DFT results

Q: What does DFT-r2SCAN give for thallium in gold?
A: The slope of the stacking-fault energy is -4.287 mJ/m² per at.%, the stacking-fault energy of the pure metal is 32.428 mJ/m² and the volume added per dissolved atom is 6.895 Å³.